Computed values

- monoclinic NbMg₂N₃ (C2/c): TPSS unit cell volume 297.6 Å³, number of formula units Z 4, volume per atom 12.40 Å³
- orthorhombic PdHfSi (Pnma): DFT (PBEsol) unit cell volume (Z = 4) 188.8 Å³
- MnP-type PdGe (Pnma): DFT (PBEsol) unit cell volume 126.7 Å³, number of atoms in the cell 8
- orthorhombic Sc₂S₃ (scandium sesquisulfide) (Fddd): r2SCAN meta-GGA unit cell volume (Z = 16) 1708 Å³, volume per atom 21.35 Å³
- orthorhombic IrRe₂ (Pnma): r2SCAN meta-GGA unit cell volume (Z = 4) 173.0 Å³, volume per atom 14.42 Å³
- cubic AuRuSc₂ (Fm3̄m): OFR2 unit cell volume (Z = 4) 278.9 Å³, volume per atom 17.43 Å³
- hexagonal Sc₁₆CsTe₂₀ (P6̄m2): r²SCAN+rVV10 unit cell volume (37 atoms) 1165 Å³
- Pt5Ni (P4/mmm): EAM (force field) unit cell volume (6 atoms) 85.50 Å³, volume per atom 14.25 Å³
- trigonal ordered GaTe₀.₅Se₀.₅ (P3m1): DFT-LDA unit cell volume 208.0 Å³, number of atoms in the cell 8
- cubic InZnBa₂ (Fm3̄m): r2SCAN meta-GGA unit cell volume (16 atoms) 587.7 Å³
- rhombohedral Pt₂LuGd₂ (R3̄): r2SCAN meta-GGA unit cell volume (hexagonal axes) 1087 Å³, number of atoms in the cell 45
- Heusler Ni₂MnGe (Fm3̄m): DFT (PBE) unit cell volume 195.7 Å³, number of formula units Z 4, volume per atom 12.23 Å³
- tetragonal MgCaTe₂Se₈ (I4̄): PET-MAD-S 1.6 (machine-learned potential) unit cell volume (Z = 2) 634.9 Å³, volume per atom 26.46 Å³
- cubic SnZn₂ (Fm3̄m): DFT (PBEsol) unit cell volume 251.3 Å³, number of formula units Z 4
- tetragonal Nb₅Se₄ (I4/m): r2SCAN meta-GGA unit cell volume (18 atoms) 341.1 Å³
- Y2S2Se (Immm): HSE06 hybrid DFT unit cell volume 275.2 Å³, number of atoms in the cell 10
- orthorhombic FeMoGe (Pnma): r2SCAN meta-GGA unit cell volume (12 atoms) 168.1 Å³, volume per atom 14.01 Å³
- tetragonal ZnNi₂CoN (P4/mmm): r2SCAN meta-GGA unit cell volume (Z = 1) 51.85 Å³
- orthorhombic Pt₂Ho₅Te₂ (Cmcm): HSE06 hybrid DFT unit cell volume (Z = 4) 939.6 Å³
- double perovskite OsInSr₂O₆: r2SCAN meta-GGA unit cell volume (Z = 2) 262.8 Å³
- rhombohedral germanium monoselenide: optB88-vdW unit cell volume (hexagonal axes, Z = 3) 148.1 Å³, volume per atom 24.69 Å³
- HgBeGeS4 (I-4): r2SCAN meta-GGA unit cell volume 294.6 Å³, number of formula units Z 2, volume per atom 21.04 Å³
- TiYAl2O6 (Imm2): DFT (PBE) unit cell volume (20 atoms) 200.3 Å³
- tetragonal Al₃Ca₂As₃ (P4mm): DFT (PBEsol) unit cell volume (8 atoms) 159.9 Å³